When Sn2S3 [#12] is calculated with DFT-LDA, the unit-cell volume is 215.8 Å³ and the number of formula units Z is 2.

When SnBi2Te4 [I-4m2] is calculated with DFT (PBEsol), the cell volume V is 481.7 Å³, the number of atoms in the cell is 14 and the volume per atom is 34.41 Å³.

We ran r2SCAN meta-GGA on Co6TiSi4 [P-6m2] and found that its volume of the conventional unit cell is 125.2 Å³ and its number of formula units Z is 1.

We ran r2SCAN meta-GGA on BiCuNpO6 [P-31c] and found that its unit cell volume (Z = 2) is 243.4 Å³ and its volume per atom is 13.52 Å³.

When Ga2ZnTe4 [#42] is calculated with DFT (PBE), the unit cell volume (28 atoms) is 876.7 Å³.

When CaRb2H2Cl2 [#123] is calculated with r2SCAN+rVV10, the unit cell volume (7 atoms) is 198.9 Å³.

When Nb4TiC4 [#87] is calculated with PET-OMat-S (machine-learned potential), the volume of the unit cell is 223.8 Å³, the number of formula units Z is 2 and the volume per atom is 12.43 Å³.

When CNSCl [#4] is calculated with r2SCAN+D4, the volume of the unit cell is 168.6 Å³ and the number of formula units Z is 2.

We ran r2SCAN+rVV10 on CdI2-type PtO2 and found that its volume of the conventional unit cell is 33.96 Å³ and its number of atoms in the cell is 3.

When NbIrZn [Pnma] is calculated with r2SCAN meta-GGA, the conventional cell volume (Z = 4) is 186.4 Å³ and the volume per atom is 15.53 Å³.

When Mg4Co3Ni5 [P63/mmc] is calculated with DFT (PBE), the conventional cell volume (Z = 2) is 315.4 Å³.

We ran MACE-MPA-0 (machine-learned potential) on WTa [#65] and found that its unit cell volume (Z = 2) is 67.95 Å³.